First-principles data

compound	symmetry	theory	result	experimental value
A-site-ordered perovskite LaCu3Mn4O12	-	PBE	ρ 6.21 g cm⁻³; formation energy with respect to competing phases 22 meV atom⁻¹; atomisation energy per atom 4.98 eV atom⁻¹; total density of states (TDOS) at E_F 0.27 per eV per atom	-
Sr2CdZn3	No. 44	r2SCAN	ρ 5.03 g cm⁻³; formation energy with respect to competing phases 21 meV atom⁻¹; atomisation energy per atom 1.77 eV atom⁻¹; total density of states (TDOS) at E_F 0.70 per eV per atom	-
Na3AlP2	No. 72	PBE	ρ 1.91 g cm⁻³; formation energy with respect to competing phases -68 meV atom⁻¹; atomisation energy per atom 2.81 eV atom⁻¹	density = 1.94 g/cm³ (orthorhombic, calculated from X-ray cell)
ZrRhAs	Pnma	r2SCAN	ρ 9.02 g cm⁻³; formation energy with respect to competing phases -122 meV atom⁻¹; atomisation energy per atom 5.83 eV atom⁻¹; total density of states (TDOS) at E_F 0.07 per eV per atom	-